Compound  Space group  Functional  Result
α-CrO4Sr2  I4/mmm  r2SCAN meta-GGA  unit cell volume (Z = 2) 179.9 Å³; volume per atom 12.85 Å³
D88 pentatitanium trisilicide  -  PET-OMat (a learned potential that was trained on PBE), at its own relaxed structure and not DFT's  unit cell volume 247.7 Å³; number of atoms in the cell 16; volume per atom 15.48 Å³
sodium tellurite  P3_1  DFT (PBE)  unit cell volume 282.8 Å³; number of formula units Z 3; volume per atom 15.71 Å³
Ba2CaTe3  P-3m1  DFT-LDA  unit cell volume (6 atoms) 221.4 Å³
Na3VBr6  C2  PET-OMat-S (machine-learned potential)  unit cell volume 616.7 Å³; number of formula units Z 2
GaAlAsP  Pm  GFN1-xTB (tight binding)  unit cell volume 177.6 Å³; number of atoms in the cell 8; volume per atom 22.20 Å³
Hg6Mg2S5Se3  P3m1  r2SCAN meta-GGA  unit cell volume (16 atoms) 424.4 Å³
HgMg3S4  P3m1  SevenNet-0 (machine-learned potential)  unit cell volume 192.6 Å³; number of formula units Z 1; volume per atom 24.08 Å³
Li2Na2P2Sr  R-3m  r2SCAN meta-GGA  unit cell volume (hexagonal axes, 21 atoms) 436.8 Å³
Ag2Ba2Bi2S3Se3  Pm  r2SCAN meta-GGA  unit cell volume 333.9 Å³; number of formula units Z 1
CoLa6Rh  R-3  r2SCAN meta-GGA  unit cell volume (hexagonal axes) 814.2 Å³; number of formula units Z 3
2H-germanium  -  r2SCAN meta-GGA  unit cell volume (4 atoms) 91.57 Å³